DFT results

tetragonal Cs2CuCdCl6 [I4/mmm, tetragonal]; r²SCAN+rVV10; energy above hull: 15 meV/atom; cohesive energy: 3.15 eV/atom; density: 4.05 g/cm³
monoclinic NaTl3Th2Se6 [C2/m, monoclinic]; r²SCAN+rVV10; energy above hull: 42 meV/atom; cohesive energy: 4.44 eV/atom; density: 7.16 g/cm³; formation energy with spin-orbit coupling: -1.309 eV/atom
C12H12CoO6 [P21/c]; r²SCAN+rVV10; energy above hull: 164 meV/atom; cohesive energy: 5.06 eV/atom; density: 1.79 g/cm³
LiSr3IrO6 [C2/c]; r2SCAN meta-GGA; energy above hull: 0.0 meV/atom; cohesive energy: 5.18 eV/atom; density: 6.21 g/cm³; formation energy with spin-orbit coupling: -2.364 eV/atom
rhombohedral Na2LiScCl6 [R3, rhombohedral]; r2SCAN meta-GGA; energy above hull: 11 meV/atom; cohesive energy: 3.78 eV/atom; density: 2.24 g/cm³
orthorhombic chromium nitride [Immm, orthorhombic]; r2SCAN meta-GGA; energy above hull: 0.0 meV/atom; cohesive energy: 5.00 eV/atom; density: 6.17 g/cm³ [expt.: CrN (fcc, Fm-3m): density = 6.12 g/cm³; CrN (rock-salt, Fm-3m): cohesive energy = 5.15 eV per atom]
rhombohedral Tl2MgSnO6 [R3, rhombohedral]; r2SCAN meta-GGA; energy above hull: 15 meV/atom; cohesive energy: 4.16 eV/atom; density: 8.62 g/cm³; formation energy with spin-orbit coupling: -1.517 eV/atom
Cs2KSbCl6 [P21/c]; r²SCAN+rVV10; energy above hull: 14 meV/atom; cohesive energy: 3.19 eV/atom; density: 3.13 g/cm³; formation energy with spin-orbit coupling: -1.875 eV/atom
tetragonal FeInNpO6 [P4_2nm, tetragonal]; r²SCAN+U; energy above hull: 15 meV/atom; density: 7.43 g/cm³; formation energy with spin-orbit coupling: -2.399 eV/atom
rhombohedral Mn2GaCr3O8 [R-3m, rhombohedral]; r²SCAN+U; energy above hull: 1 meV/atom; density: 5.10 g/cm³
rhombohedral ordered SnTe0.8S0.2 [R3m, rhombohedral]; r²SCAN+rVV10; energy above hull: 29 meV/atom; cohesive energy: 3.34 eV/atom; density: 6.27 g/cm³; formation energy with spin-orbit coupling: -0.289 eV/atom
Nb5O12F [Pmma]; r2SCAN meta-GGA; energy above hull: 24 meV/atom; cohesive energy: 6.64 eV/atom; density: 5.15 g/cm³ [expt.: Nb5O12F (orthorhombic): density = 5.09 g/cm³ (calculated from X-ray cell)]
monoclinic Ba3CuPaS6 [Cc, monoclinic]; r²SCAN+rVV10; energy above hull: 7 meV/atom; cohesive energy: 5.29 eV/atom; density: 4.94 g/cm³; formation energy with spin-orbit coupling: -2.007 eV/atom
hexagonal ordered Ba0.5Sr0.5Sb [P-62m, hexagonal]; r²SCAN+rVV10; energy above hull: 14 meV/atom; cohesive energy: 3.63 eV/atom; density: 4.86 g/cm³; formation energy with spin-orbit coupling: -1.192 eV/atom
PbCeI6 [C2/c]; r²SCAN+rVV10; energy above hull: 37 meV/atom; cohesive energy: 3.09 eV/atom; density: 5.18 g/cm³; formation energy with spin-orbit coupling: -1.039 eV/atom
monoclinic Na2MnSn2S6 [C2/m, monoclinic]; r2SCAN meta-GGA; energy above hull: 0.0 meV/atom; cohesive energy: 3.60 eV/atom; density: 3.62 g/cm³; formation energy with spin-orbit coupling: -0.904 eV/atom
rhombohedral La6AmO12 [R-3, rhombohedral]; r2SCAN meta-GGA; energy above hull: 0.0 meV/atom; cohesive energy: 6.61 eV/atom; density: 6.69 g/cm³; formation energy with spin-orbit coupling: -3.503 eV/atom
tetragonal Ce2PoO2 [I4/mmm, tetragonal]; r2SCAN meta-GGA (remark: One compound that might be among its lowest competing phases, Ce5Po3 (structure by analogy, space group Pnma, with 32 atoms in its primitive cell), went uncalculated, so the energy above the hull may be too low); energy above hull: 0.0 meV/atom
monoclinic CsTlMnBr4 [P2_1/m, monoclinic]; r²SCAN+U+rVV10; energy above hull: 45 meV/atom; density: 4.85 g/cm³; formation energy with spin-orbit coupling: -1.373 eV/atom
monoclinic FeNbTe3 [P2_1/m, monoclinic]; r²SCAN+rVV10; energy above hull: 6 meV/atom; cohesive energy: 4.21 eV/atom; density: 6.59 g/cm³; formation energy with spin-orbit coupling: -0.359 eV/atom
monoclinic Ac2HgS4 [C2/m, monoclinic]; r²SCAN+rVV10; energy above hull: 30 meV/atom; cohesive energy: 4.83 eV/atom; density: 5.99 g/cm³; formation energy with spin-orbit coupling: -1.864 eV/atom
tetragonal SrIr4Ga2Ge4 [I-42m, tetragonal]; r2SCAN meta-GGA; energy above hull: 0.0 meV/atom; cohesive energy: 5.24 eV/atom; density: 10.7 g/cm³; formation energy with spin-orbit coupling: -0.544 eV/atom
orthorhombic RbLiPuS3 [Cmcm, orthorhombic]; r²SCAN+rVV10; energy above hull: 0.0 meV/atom; cohesive energy: 4.29 eV/atom; density: 4.81 g/cm³; formation energy with spin-orbit coupling: -1.733 eV/atom
alpha-MnMoO4-type chromium vanadate; r²SCAN+U; energy above hull: 12 meV/atom; density: 3.93 g/cm³
monoclinic TlSbCl6 [C2/c, monoclinic]; r²SCAN+rVV10; energy above hull: 0.0 meV/atom; cohesive energy: 2.69 eV/atom; density: 4.22 g/cm³; formation energy with spin-orbit coupling: -1.037 eV/atom
monoclinic Ca(HSeO4)2·H2O [P2_1/c, monoclinic]; r²SCAN+rVV10; energy above hull: 1 meV/atom; cohesive energy: 3.92 eV/atom; density: 3.33 g/cm³
BaAl2P2 [P21/c]; r2SCAN meta-GGA; energy above hull: 19 meV/atom; cohesive energy: 4.10 eV/atom; density: 3.45 g/cm³
cubic Y3Ga5S12 [Ia-3d, cubic]; r2SCAN meta-GGA; energy above hull: 44 meV/atom; cohesive energy: 4.47 eV/atom; density: 3.96 g/cm³
C6H4BO2Br [C2/c]; r²SCAN+rVV10; energy above hull: 245 meV/atom; cohesive energy: 5.36 eV/atom; density: 2.06 g/cm³
piemontite (Ca2MnAl2Si3O12(OH)); r²SCAN+U; energy above hull: 0.0 meV/atom; density: 3.48 g/cm³ [expt.: density = 3.4 g/cm³ (piemontite)]
triclinic C12H20OS4 [P-1, triclinic]; r²SCAN+rVV10; energy above hull: 139 meV/atom; cohesive energy: 4.28 eV/atom; density: 1.46 g/cm³
TlPr(SO4)2 [R-3]; r2SCAN meta-GGA (remark: 4f levels left out); energy above hull: 22 meV/atom; density: 4.71 g/cm³; formation energy with spin-orbit coupling: -1.994 eV/atom